1. Ca$_{2}$Ti$_{6}$O$_{11}$N$_{2}$ (No. 8): r²SCAN shifted to the HSE06 gap long-wavelength refractive index 2.23, ε$_{∞}$ 4.97, optical constant n at 589 nm 2.32, long-wavelength birefringence 0.172, birefringence (λ = 589 nm) 0.201, ν$_{d}$ 19
2. Nb$_{2}$In$_{5}$, (100)-cut slab, thickness ~10 Å, Ga replacing the outermost In atoms: DFT (r2SCAN) N(E) within ~0.2 eV of E$_{F}$ 0.709 states/eV per atom
3. Sr3Al3N5 (P-1): DFT (r2SCAN) energy offset between the first and second valence bands 0.10 eV
4. CsPuMo$_{2}$O$_{8}$ (No. 164): DFT (r2SCAN) energy separation to the next valence band of the same spin 0.13 eV